Calculated properties

- spinel magnesium thioaluminate: r2SCAN+rVV10 unit cell volume 1048 Å³, number of atoms in the cell 56
- MnAlB (C2/m): PBEsol cell volume 122.7 Å³, number of formula units Z 4
- MgGa4Al3 (Pmma): r2SCAN unit-cell volume 273.4 Å³, number of atoms in the cell 16
- Sr3Zn3Al2 (Cmcm): r2SCAN unit cell volume 831.7 Å³, number of formula units Z 4
- Pb2SnF6 (P2_1/c): r2SCAN+rVV10 unit cell volume (Z = 4) 593.3 Å³
- 4H-silicon carbide: SCAN+rVV10 unit cell volume (Z = 4) 82.27 Å³, volume per atom 10.28 Å³
- ordered Ge0.75Si0.25S2 (I-4): optB86b-vdW unit-cell volume (96 atoms) 2257 Å³, volume per atom 23.51 Å³
- DyWO4Cl (C2/m): r2SCAN cell volume V (28 atoms) 485.0 Å³
- CoNiGaHg (Pmmm): HSE06 volume of the conventional unit cell (4 atoms) 53.71 Å³
- FePd8Ni2 (C2/m): PBEsol volume of the conventional unit cell (Z = 2) 301.1 Å³
- Ru2PtNiGe4 (Pm): MACE-MPA-0 (machine-learned potential) conventional cell volume (Z = 1) 122.0 Å³
- SrAl2TiO6 (I-42m): rigid-ion Morse (force field) (remark: doubtful: it relaxed to a cell whose proportions differ from the given one's by over 8%) unit-cell volume 211.0 Å³, number of atoms in the cell 20
- AgZn3InO5 (P1): r2SCAN volume of the conventional unit cell 267.3 Å³, number of atoms in the cell 20
- Cu2ZnBr4 (I-42m): HSE06 volume of the conventional unit cell 373.1 Å³, number of formula units Z 2
- Ga3AlN2Sb2 (Cm): HSE06 unit cell volume 322.0 Å³, number of atoms in the cell 16
- Cs3SbBr6 (Fm-3m): PET-OMat-S (machine-learned potential) volume of the conventional unit cell 1938 Å³, number of atoms in the cell 40, volume per atom 48.45 Å³
- Fr3CuAg2Sb2 (C2/m): HSE06 unit cell volume 629.7 Å³, number of formula units Z 2, volume per atom 39.36 Å³
- Sc4SnSiO4 (Cmmm): r2SCAN unit cell volume 327.6 Å³, number of formula units Z 2
- BiCuTeO6 (Pc): r2SCAN cell volume V 224.1 Å³, number of atoms in the cell 18
- Ga2Se5 (C2): r2SCAN+rVV10 volume of the conventional unit cell (14 atoms) 352.8 Å³
- Y2ScCrS6 (P2_1/c): r2SCAN cell volume (20 atoms) 402.8 Å³
- Bi2Ti2O7 (P41212): r2SCAN+rVV10 conventional cell volume (44 atoms) 560.1 Å³
- Hf2GaSb3 (P-4m2): PBE cell volume V (Z = 1) 134.8 Å³
- Ho2Ir2Be (C2/c): r2SCAN volume of the conventional unit cell (Z = 4) 371.8 Å³
- LuU2O6 (Immm): r2SCAN conventional cell volume 229.0 Å³, number of formula units Z 2
- FeCoGe2 (P21): PBEsol conventional cell volume (Z = 2) 96.49 Å³, volume per atom 12.06 Å³
- Fe2CoIr6 (P-31m): optB86b-vdW cell volume 120.9 Å³, number of formula units Z 1
- Ti3PdZn2 (P4mm): r2SCAN+rVV10 conventional cell volume 91.68 Å³, number of formula units Z 1, volume per atom 15.28 Å³
- Y3Pt2Ga (P4/mmm): rev-vdW-DF2 unit-cell volume (Z = 1) 130.4 Å³, volume per atom 21.73 Å³
- ZrMo2Te6 (P-31m): r2SCAN+rVV10 conventional cell volume 244.2 Å³, number of atoms in the cell 9
- TaTiW2 (Pmmm): optB88-vdW volume of the unit cell 66.07 Å³, number of formula units Z 1
- B1 barium sulfide: PET-MAD-S 1.6 (machine-learned potential) unit-cell volume (8 atoms) 264.6 Å³